r2SCAN+rVV10 predicts that monoclinic ScYC in C2/m has a ⟨V_Bader⟩(Y) of 19.9 Å3, a ⟨V_Bader⟩(Sc) of 17.5 Å3 and a ⟨V_Bader⟩(C) of 20.4 Å3.